At the PBEsol level, orthorhombic HfZrGeSiS2 in Pmm2, no. 25 (1/1 SL) shows an average distance from Hf to its 9 nearest neighbors of 2.722 Å.